Calculated properties

At the PBEsol level, Ni2CuLa2 (space group Immm) shows a lowest zone-centre optic mode frequency (negative when imaginary) of 84.24 1/cm, an electron-phonon coupling parameter of 0.796 and an electron MFP at 300 K of 2.256 nm.

According to PET-MAD-S 1.6 (machine-learned potential), GaBa2 (space group I4/mcm) has a lowest zone-centre optic mode frequency (negative when imaginary) of -60.31 1/cm.

At the HISS level, RuRhZnSn (space group F-43m) shows a lowest zone-centre optic mode frequency (negative when imaginary) of 195.1 1/cm.

According to PET-OMat-S+D3(BJ) (machine-learned potential), Al2In3P2As3 (space group R3m) (biaxially strained by +1% in the (0001) plane, cell otherwise fixed) has a lowest zone-centre optic mode frequency (negative when imaginary) of 35.71 1/cm.

According to PET-OMat-S (machine-learned potential), PbCdKCs (space group Ama2) has a lowest zone-centre optic mode frequency (negative when imaginary) of 26.88 1/cm.

According to HSE06, Pt2PdAs2 (space group R-3m) has a lowest zone-centre optic mode frequency (negative when imaginary) of 40.80 1/cm.

According to Stillinger-Weber (force field), Hg8S5Te3 (space group P3m1) has a lowest zone-centre optic mode frequency (negative when imaginary) of 16.73 1/cm.

According to PET-OMat-S (machine-learned potential), SnHfO3 (space group P21/m) has a lowest zone-centre optic mode frequency (negative when imaginary) of 70.33 1/cm, a κl,avg (300 K) of 4.841 W/(m·K) and a direction-averaged lattice contribution to the thermal conductivity at 300 K with every element isotopically pure of 4.876 W/(m·K).

According to HSE12s, RhPSe (space group P2_13) (at p = 10 GPa) has a lowest zone-centre optic mode frequency (negative when imaginary) of 156.8 1/cm.

According to Stillinger-Weber (force field), Hg3CdTe4 (space group Amm2) has a lowest zone-centre optic mode frequency (negative when imaginary) of 39.76 1/cm.

According to rev-vdW-DF2, Tl2SnSTe2 (space group P3m1) has a lowest zone-centre optic mode frequency (negative when imaginary) of 38.41 1/cm.

According to PBEsol, CuKTe (space group P6_3/mmc) has a lowest zone-centre optic mode frequency (negative when imaginary) of 34.38 1/cm, a κl,avg (300 K) of 3.036 W/(m·K), a lattice contribution to the thermal conductivity normal to the c axis at 300 K of 4.046 W/(m·K), a lattice thermal conductivity κL along c at 300 K of 1.017 W/(m·K) and a direction-averaged lattice contribution to the thermal conductivity at 300 K with every element isotopically pure of 3.081 W/(m·K).

According to r2SCAN, In3ZnAsTe4 (space group P1) has a lowest zone-centre optic mode frequency (negative when imaginary) of 54.75 1/cm.

According to r2SCAN, Pd3PtAg2S6 (space group P-3m1) (at 8 GPa) has a lowest zone-centre optic mode frequency (negative when imaginary) of 73.40 1/cm.

At the MACE-MPA-0 (machine-learned potential) level, NiMnFe (space group I4mm) (cell parameters taken from FePdNi) shows a lowest zone-centre optic mode frequency (negative when imaginary) of 120.2 1/cm.

According to HSE06, lutetium niobate (space group Pban) has a lowest zone-centre optic mode frequency (negative when imaginary) of 75.02 1/cm.